Calculated properties

r2SCAN+rVV10 with HSE06 band edges predicts that a vertical YOBr/Mo0.25W0.75Se2 heterostructure of monolayers (remark: this method failed a lab check: barrier for holes) has a valence band step from YOBr to Mo0.25W0.75Se2 of 2.70 eV.
r2SCAN+rVV10 with HSE06 band edges predicts that a vertical SnSe2/HfS3 heterostructure of monolayers (remark: this method failed a lab check: barrier for holes) has a valence band step from SnSe2 to HfS3 of -0.106 eV.
r2SCAN+rVV10 with HSE06 band edges predicts that a vertical antimonene/BiOBr heterostructure of monolayers (remark: unreliable, as it has next to no gap; this method failed a lab check: barrier for holes) has a valence band step from antimonene to BiOBr of -3.027 eV.
r2SCAN+rVV10 with HSE06 band edges gives a vertical WSeS/PtTe2 heterostructure of monolayers (remark: this method failed a lab check: barrier for holes) a valence band step from WSeS to PtTe2 of 1.267 eV.
r2SCAN+rVV10 with HSE06 band edges gives a vertical PtTeS/MoSeS heterostructure of monolayers (remark: this method failed a lab check: barrier for holes) a valence band step from PtTeS to MoSeS of 0.129 eV.
r2SCAN+rVV10 with HSE06 band edges gives a vertical WSSe/PbI2 heterostructure of monolayers (remark: this method failed a lab check: barrier for holes) a valence band step from WSSe to PbI2 of -1.573 eV.
r2SCAN+rVV10 with HSE06 band edges gives a vertical ZrSeS/PtTeS heterostructure of monolayers (remark: this method failed a lab check: barrier for holes) a valence band step from ZrSeS to PtTeS of -0.225 eV.
r2SCAN+rVV10 with HSE06 band edges gives a vertical MoSeTe/In2Se3-oct heterostructure of monolayers (remark: unreliable, as it has next to no gap; this method failed a lab check: barrier for holes) a valence band step from MoSeTe to In2Se3-oct of -1.384 eV.
r2SCAN+rVV10 with HSE06 band edges gives a vertical MoTe2/Sb2Te3 heterostructure of monolayers (remark: this method failed a lab check: barrier for holes) a valence band step from MoTe2 to Sb2Te3 of -0.076 eV.
r2SCAN+rVV10 with HSE06 band edges gives a vertical SnS/ZnPS3 heterostructure of monolayers (remark: this method failed a lab check: barrier for holes) a valence band step from SnS to ZnPS3 of -1.702 eV.
r2SCAN+rVV10 with HSE06 band edges gives LaOI on MoSTe (remark: this method failed a lab check: barrier for holes) a valence band step from LaOI to MoSTe of 2.25 eV.
r2SCAN+rVV10 with HSE06 band edges gives a vertical SiH/MoSi2N4 heterostructure of monolayers (remark: this method failed a lab check: barrier for holes) a valence band step from SiH to MoSi2N4 of -0.400 eV.